{"compound": "Ti2N2O", "space_group": "Cmc21", "method": "SevenNet-0 (machine-learned potential)", "cell volume [Å³]": 329.7, "number of formula units Z": 4}
{"compound": "C20H28Se4", "space_group": "P-1", "method": "r2SCAN+D3(BJ)", "unit cell volume (Z = 1) [Å³]": 511.9, "volume per atom [Å³]": 9.845}
{"compound": "Ag16ZnIn15Se16S15At", "space_group": "P1", "method": "HSEsol", "volume of the conventional unit cell (Z = 1) [Å³]": 1638}
{"compound": "AlGe5", "space_group": "P-1", "method": "DFT (r2SCAN)", "cell volume [Å³]": 1091, "number of atoms in the cell": 48}
{"compound": "AlInHgTe4", "space_group": "I-4", "method": "hybrid DFT (HSE06)", "unit cell volume [Å³]": 487.6, "number of atoms in the cell": 14, "volume per atom [Å³]": 34.83}
{"compound": "TbNi2Sb2", "space_group": "P4/nmm", "method": "DFT (r2SCAN)", "cell volume [Å³]": 191.8, "number of atoms in the cell": 10}
{"compound": "layered lithium niobite", "method": "PET-MAD-S 1.6 (machine-learned potential)", "unit cell volume (8 atoms) [Å³]": 76.49}
{"compound": "HgBF4", "space_group": "C2/m", "method": "hybrid DFT (HSE06)", "unit cell volume [Å³]": 408.2, "number of formula units Z": 4}
{"compound": "CsCl-type iron monoaluminide", "method": "DFT (r2SCAN)", "unit cell volume (Z = 1) [Å³]": 23.13, "volume per atom [Å³]": 11.56}
{"compound": "AlInZn2Y4", "space_group": "R-3m", "method": "DFT (r2SCAN)", "unit cell volume (hexagonal axes) [Å³]": 573.8, "number of atoms in the cell": 24}
{"compound": "TiScSr2O6", "space_group": "Fm-3m", "method": "OFR2", "cell volume [Å³]": 509.5, "number of atoms in the cell": 40}
{"compound": "Zn4Hg2Se4TeS", "space_group": "Cm", "method": "DFT (r2SCAN)", "unit-cell volume (24 atoms) [Å³]": 604.8, "volume per atom [Å³]": 25.20}
{"compound": "silver metasilicate", "space_group": "Pmmn", "method": "DFT (r2SCAN)", "volume of the unit cell (12 atoms) [Å³]": 153.7}
{"compound": "GeSb3Te6", "space_group": "P21/m", "method": "r2SCAN+rVV10", "unit cell volume (Z = 2) [Å³]": 655.4, "volume per atom [Å³]": 32.77}
{"compound": "AlAg", "space_group": "P-6m2", "method": "DFT (r2SCAN)", "volume of the conventional unit cell [Å³]": 32.82, "number of atoms in the cell": 2}
{"compound": "Cu2ClI", "space_group": "Pmc21", "method": "PET-OMAD-S (machine-learned potential)", "unit cell volume (8 atoms) [Å³]": 178.0}
{"compound": "SnGeS3", "space_group": "P-31m", "method": "r2SCAN+rVV10", "conventional cell volume [Å³]": 229.5, "number of atoms in the cell": 10}
{"compound": "Hf3NbC2N2", "space_group": "P-6m2", "method": "r2SCAN+rVV10", "unit cell volume (Z = 1) [Å³]": 93.63}
{"compound": "InTi2C MAX phase", "method": "DFT (PBE)", "cell volume V (8 atoms) [Å³]": 121.7}
{"compound": "NiPtRu2", "space_group": "P4mm", "method": "DFT (PBE)", "conventional cell volume [Å³]": 54.28, "number of formula units Z": 1, "volume per atom [Å³]": 13.57}
{"compound": "LiTiTe2", "space_group": "P-3m1", "method": "DFT (PBE)", "volume of the unit cell [Å³]": 94.60, "number of atoms in the cell": 4}
{"compound": "BN", "space_group": "Fmm2", "method": "r2SCAN+rVV10", "conventional cell volume [Å³]": 70.82, "number of formula units Z": 4, "volume per atom [Å³]": 8.852}
{"compound": "PbSrBr4", "space_group": "P4/nmm", "method": "rev-vdW-DF2", "unit cell volume [Å³]": 381.6, "number of formula units Z": 2}
{"compound": "InCu4Pd7", "space_group": "P-1", "method": "DFT (PBEsol)", "unit-cell volume [Å³]": 167.9, "number of atoms in the cell": 12}